K2NaPb2Cl8 (P-1) by MS1 (remark: doubtful: it includes the strain energy of another functional's geometry) -> formation energy referenced to the P-1 phases of K3Pb2Cl8 and Na3Pb2Cl8 -3.241 meV atom⁻¹